1. strontium orthotitanate (Pbam, No. 55), with the lattice vectors of Sr₂HfO₄: G0W0+BSE binding energy of the lowest direct exciton 0.884 eV, energy of the lowest bright exciton 3.731 eV, refractive index at 589 nm with excitons 2.185